Simulation summary

InCd<sub>2</sub>LiTe<sub>4</sub> (I-42m) by DFT-r2SCAN -> unit cell volume (16 atoms) 545.5 Å³, volume per atom 34.09 Å³
Co3Ni2Ag3 (Cmmm) by DFT-PBEsol -> unit cell volume 204.2 Å³, number of atoms in the cell 16
BaSrPt2Te2 (Imm2) by r²SCAN+rVV10 -> unit cell volume 657.8 Å³, number of formula units Z 4, volume per atom 27.41 Å³
NbBiPb<sub>2</sub>O<sub>6</sub> (P4/mmm) by MACE-MPA-0 (machine-learned potential) -> unit cell volume (10 atoms) 156.7 Å³
Ga<sub>5</sub>Mg (P-62m) by DFT-r2SCAN -> unit cell volume 109.1 Å³, number of formula units Z 1
Al3GaP2As2 (Pm) by MACE-MPA-0 (machine-learned potential) -> unit cell volume (8 atoms) 177.3 Å³
Sc2AuAl3 (R-3m) by DFT-r2SCAN -> unit cell volume (hexagonal axes, 18 atoms) 321.8 Å³
CeNiAl2 (Cmcm) by SevenNet-l3i5 (machine-learned potential) -> unit cell volume (16 atoms) 296.8 Å³, volume per atom 18.55 Å³
Mg<sub>5</sub>S<sub>3</sub>SeTe (Imm2) by DFT-r2SCAN -> unit cell volume 507.0 Å³, number of formula units Z 2
Mn<sub>3</sub>Te (Pmmn) by DFT-r2SCAN -> unit cell volume (8 atoms) 167.4 Å³
MoZnN<sub>2</sub> (P6<sub>3</sub>/mmc) by DFT-PBEsol -> unit cell volume (8 atoms) 77.17 Å³, volume per atom 9.646 Å³
Al<sub>6</sub>CuIr (P-6m2) by revTPSS -> unit cell volume (8 atoms) 121.7 Å³, volume per atom 15.21 Å³
CrYSe<sub>3</sub> (Pnma) by DFT-r2SCAN -> unit cell volume 431.0 Å³, number of atoms in the cell 20
WRuO<sub>5</sub> (I4mm) by OFR2 -> unit cell volume (Z = 2) 237.1 Å³
ZrFe<sub>2</sub>BaO<sub>6</sub> (P4/mmm) by PET-OMat-S (machine-learned potential) -> unit cell volume 120.8 Å³, number of formula units Z 1
NbSc<sub>4</sub>P<sub>5</sub> (I4/mmm) by DFT-r2SCAN -> unit cell volume (20 atoms) 361.8 Å³
B1 LaS by PW91 -> unit cell volume 205.8 Å³, number of atoms in the cell 8, volume per atom 25.73 Å³
TiScP (P4/nmm) by DFT-PBEsol -> unit cell volume (Z = 2) 96.77 Å³
ordered In<sub>0.5</sub>Sc<sub>0.5</sub>N (P-6m2) by DFT-PBEsol -> unit cell volume (4 atoms) 55.59 Å³
IrCrSe<sub>4</sub> (P2<sub>1</sub>/c) by DFT-r2SCAN -> unit cell volume 221.2 Å³, number of formula units Z 2, volume per atom 18.43 Å³
RuZr<sub>2</sub>C (P6<sub>3</sub>/mmc) by PET-MAD-S 1.6 (machine-learned potential) -> unit cell volume 125.2 Å³, number of atoms in the cell 8, volume per atom 15.65 Å³
Al<sub>3</sub>Au<sub>2</sub> (P-3m1) by DFT-r2SCAN -> unit cell volume 88.19 Å³, number of formula units Z 1, volume per atom 17.64 Å³
InTe (R3m) by PBE+D3(BJ) -> unit cell volume (hexagonal axes) 422.2 Å³, number of atoms in the cell 12
Sn<sub>2</sub>CaPbO<sub>6</sub> (I-42m) by MACE-MPA-0 (machine-learned potential) -> unit cell volume 268.9 Å³, number of formula units Z 2, volume per atom 13.45 Å³